{"formula": "monoclinic Zn₃TeSe₂", "sg": "Cc", "case": "positive charge carriers (holes)", "xc": "HSE06 with spin–orbit coupling", "highest power factor over relaxation time (300 K) [×10¹⁰ W/(m K² s)]": 6.2, "highest power factor over relaxation time (600 K) [×10¹⁰ W/(m K² s)]": 19, "highest power factor over relaxation time (900 K) [×10¹⁰ W/(m K² s)]": 35}
{"formula": "cubic AcS", "sg": "Fm-3m", "xc": "r2SCAN+rVV10", "nearest neighbours (Ac–S) [Å]": 3.04}
{"formula": "monoclinic HgZn₂S₃", "sg": "P2₁", "case": "point defect Li_{Hg}, 1 in 4", "xc": "HSE06", "calculated widest gap near the Fermi level [eV]": 2.165, "calculated gap between filled and empty levels [eV]": 0.000}
{"formula": "huntite (CaMg₃(CO₃)₄)", "case": "point defect v_{Ca}", "xc": "r2SCAN with HSE06 band edges", "remark": "further charges may be stable", "emission width at 300 K (electron capture at charge -1) [eV]": 0.87}
{"formula": "monoclinic Sn₄SbAsTe₂", "sg": "P2/m", "case": "121Sb Mössbauer spectroscopy", "xc": "r2SCAN+rVV10", "isomer shift against InSb (Sb) [mm/s]": -0.63, "quadrupole coupling (Sb) [mm/s]": -1.04, "field gradient Vzz (Sb) [×10²¹ V/m²]": 2.38, "field gradient's asymmetry (Sb)": 0.42}
{"formula": "MnGe2F6", "sg": "P21/c", "xc": "r2SCAN+U", "rms displacement at 298 K (Mn, a) [Å]": 0.148, "rms displacement at 298 K (Mn, b) [Å]": 0.170, "rms displacement at 298 K (Mn, c) [Å]": 0.119, "rms displacement at 298 K (Ge, a) [Å]": 0.174, "rms displacement at 298 K (Ge, b) [Å]": 0.175, "rms displacement at 298 K (Ge, c) [Å]": 0.146}
{"formula": "trigonal LaSc₂MgPt₂", "sg": "P-3m1", "xc": "r2SCAN", "interband ε2 (3 eV)": 8.1, "interband ε2 (5 eV)": 7.8}
{"formula": "orthorhombic ordered Mg₀.₇₅Hg₀.₂₅S (010)", "sg": "Pmn2₁", "case": "MgHgS₂-terminated, with Mg₂S₂ beneath", "xc": "r2SCAN", "outer atoms move out from slab middle (S) [Å]": 0.13, "outer atoms move out from slab middle (Mg) [Å]": -0.47, "outer atoms move out from slab middle (Hg) [Å]": -0.58}